With r²SCAN, we obtain for half-Heusler MgPdSb in F-43m an entropy of lattice vibrations at 50 K of 12.0 J/(mol K), an entropy of lattice vibrations at 100 K of 38.4 J/(mol K), an entropy of lattice vibrations at 200 K of 80.1 J/(mol K), an entropy of lattice vibrations at 298 K of 107.7 J/(mol K), an entropy of lattice vibrations at 600 K of 158.7 J/(mol K) and an entropy of lattice vibrations at 1000 K of 196.8 J/(mol K).
Calculations on trigonal HfZnN$_{2}$ in #156 with r²SCAN yield an entropy of lattice vibrations at 50 K of 7.6 J/(mol K), an entropy of lattice vibrations at 100 K of 26.0 J/(mol K), an entropy of lattice vibrations at 200 K of 60.0 J/(mol K), an entropy of lattice vibrations at 298 K of 88.4 J/(mol K), an entropy of lattice vibrations at 600 K of 148.8 J/(mol K) and an entropy of lattice vibrations at 1000 K of 197.6 J/(mol K).
Calculations on rhombohedral BiCaO$_{3}$ in #146 with r²SCAN yield an entropy of lattice vibrations at 50 K of 10.0 J/(mol K), an entropy of lattice vibrations at 100 K of 32.5 J/(mol K), an entropy of lattice vibrations at 200 K of 79.0 J/(mol K), an entropy of lattice vibrations at 298 K of 117.0 J/(mol K), an entropy of lattice vibrations at 600 K of 195.5 J/(mol K) and an entropy of lattice vibrations at 1000 K of 257.5 J/(mol K).
With r²SCAN, we obtain for orthorhombic BeCsF$_{3}$ in #62 an entropy of lattice vibrations at 50 K of 27.5 J/(mol K), an entropy of lattice vibrations at 100 K of 60.5 J/(mol K), an entropy of lattice vibrations at 200 K of 110.0 J/(mol K), an entropy of lattice vibrations at 298 K of 146.0 J/(mol K), an entropy of lattice vibrations at 600 K of 221.0 J/(mol K) and an entropy of lattice vibrations at 1000 K of 281.5 J/(mol K).